Simulation summary

formula & symmetry & functional & unit cell volume [Å³] & number of atoms in the cell \\
\hline
orthorhombic YAlC & No. 63 & r²SCAN & 214.9 & 12 \\